First-principles data

Q: What does r2SCAN+rVV10 give for Nb2MoSe6 (C2/m)?
A: The layer work function is 5.45 eV, the layer thickness between outermost nuclei is 3.56 Å, the layer spacing in the crystal is 6.46 Å and the shortest contact between layers is 3.61 Å.